Na$_{3}$PbIn$_{3}$Br$_{8}$ (space group R-3m) by r²SCAN+rVV10 → volume of the unit cell (hexagonal axes) 1452 Å³, number of formula units Z 3
Bi$_{2}$Sb$_{2}$S$_{3}$Te$_{3}$ (space group Cm) by PBE+D3(BJ) → volume of the unit cell 572.8 Å³, number of formula units Z 2